DFT results

[r2SCAN] tetragonal Ta2Ga5 [P4/mbm]: tensile strain at maximum stress = 16 %, ideal strength under tension parallel to c = 21.1 GPa